Simulation summary

We ran r²SCAN on HfTa2Mo (space group Immm) and found that its ε2^inter(3 eV) is 17 and its ε2^inter(5 eV) is 14. We ran HSE06 on Ti on Hf's site next to interstitial H in HfSiO4 (space group I41/amd) and found that its defect magnetic moment μ in the q = +1 state is 0 Bohr magnetons, its defect magnetic moment μ in the q = 0 state is 1 Bohr magnetons, its defect magnetic moment μ in the q = -2 state is 1 Bohr magnetons and its defect magnetic moment μ in the q = -3 state is 2 Bohr magnetons.